With r2SCAN+rVV10, we obtain for Rb2NaCuS2 (Ibam) a magnetic moment of 0.00 μB per formula unit.
Calculations on CuV2O6 (P-1) with r2SCAN+U (remark: the magnetic order is undecided) yield a magnetic moment of 0.00 μB per formula unit.